Calculated properties

## strontium phosphide (SrP15) (space group P-1), (1-13) slab, terminated by 3 P, with a half layer of P, 2 P, P, 3 P, a half layer of P and Sr beneath
r2SCAN+rVV10 results
surface energy: 0.27 J m⁻²